{"compound": "titanium diselenide", "space_group": "R-3m", "method": "r²SCAN+rVV10", "monolayer WF [eV]": 5.46, "geometric thickness of one layer (without vdW radii) [Å]": 3.04, "lattice strain on going from bulk to free-standing monolayer [%]": 0.0, "bulk interlayer spacing [Å]": 6.28, "shortest interlayer contact [Å]": 3.82}